Calculated properties

PdBe3Al2 (P63/mmc) | PBEsol | calculated Eg 0.00 eV
Y₃Sc₂Al₃O₁₂ garnet | r2SCAN | G 91.8 GPa | modulus of elasticity in tension 234 GPa | negative ratio of transverse to axial strain 0.27 | ρ 4.46 g/cm3 | bulk modulus under hydrostatic loading 171 GPa | universal anisotropic index 0.02
As2 Ca1 Mn1 Pd1 (I4̄m2, tetragonal) | r2SCAN | real part of the dielectric function at 633 nm 1.7 | imaginary permittivity ε″ at 633 nm 11
Co1 Nb1 Ta2 Zr2 (C2/m, monoclinic), [001] axis strained uniaxially by -1% | PBEsol | atomic volume 18.1 Å³ per atom
Al5 P1 Sb4 (R3m, rhombohedral), 1.5 GPa | vdW-DF2 (remark: doubtful: the gap is so narrow that the bands may be crossed or inverted) | calculated smallest valence-to-conduction band gap at the same k-point 0.121 eV
CsNa8B21O36 (I-4), Mg on Na's site, site 8g at 0.1 0.39 0.95 | r2SCAN with HSE06 band edges (remark: further charges may be stable) | N_unpaired (q = +1) 0.00 | N_unpaired (q = 0) 1
Au1 Ga1 Se2 (C2, monoclinic) | PBEsol | calculated Eg 1.39 eV
Cs2TeAt6 (Fm-3m) | HSE06 | calculated min. direct gap 1.49 eV | calculated Eg (with SOC) 0.53 eV | calculated smallest same-k valence-to-conduction gap with SOC 0.85 eV